Calculated properties

At the r2SCAN+rVV10 level, ordered MgTe0.75Se0.25 (P-4m2) (at 300 K) shows an ω at 50% κ_ph accumulation of 36 cm⁻¹ and an ω at 90% κ_ph accumulation of 77 cm⁻¹.
According to r2SCAN+U, Mg2InMoO6 (P1) (at 600 K) has an ω at 50% κ_ph accumulation of 64 cm⁻¹ and an ω at 90% κ_ph accumulation of 170 cm⁻¹.
At the r2SCAN level, A-type Y2O3 (P-3m1) (at 600 K) shows an ω at 50% κ_ph accumulation of 94 cm⁻¹ and an ω at 90% κ_ph accumulation of 386 cm⁻¹.
According to r2SCAN, KPO2NH (R-3) (at 300 K) has an ω at 50% κ_ph accumulation of 49 cm⁻¹ and an ω at 90% κ_ph accumulation of 114 cm⁻¹.
According to r2SCAN+U, BaSrMn2O6 (P63/mmc) (at 300 K) has an ω at 50% κ_ph accumulation of 92 cm⁻¹ and an ω at 90% κ_ph accumulation of 342 cm⁻¹.
According to r2SCAN+rVV10, BiS2 (C2/m) (at 300 K) has an ω at 50% κ_ph accumulation of 32 cm⁻¹ and an ω at 90% κ_ph accumulation of 145 cm⁻¹.
At the r2SCAN level, Zr2Pt2AlBi (I-42d) (at 300 K) shows an ω at 50% κ_ph accumulation of 44 cm⁻¹ and an ω at 90% κ_ph accumulation of 82 cm⁻¹.
According to r2SCAN, La2SiO4Te (Pbcm) (at 300 K) has an ω at 50% κ_ph accumulation of 56 cm⁻¹ and an ω at 90% κ_ph accumulation of 193 cm⁻¹.
According to r2SCAN, GePN3 (P21) (at 600 K) has an ω at 50% κ_ph accumulation of 79 cm⁻¹ and an ω at 90% κ_ph accumulation of 164 cm⁻¹.
According to r2SCAN+rVV10, PuF5 (I4/m) (at 300 K) has an ω at 50% κ_ph accumulation of 42 cm⁻¹ and an ω at 90% κ_ph accumulation of 213 cm⁻¹.
According to r2SCAN, MgSnTeO6 (P-31c) (at 300 K) has an ω at 50% κ_ph accumulation of 90 cm⁻¹ and an ω at 90% κ_ph accumulation of 191 cm⁻¹.
At the r2SCAN+rVV10 level, ordered Ba0.5Ca0.5S (R-3m) (at 300 K) shows an ω at 50% κ_ph accumulation of 58 cm⁻¹ and an ω at 90% κ_ph accumulation of 164 cm⁻¹.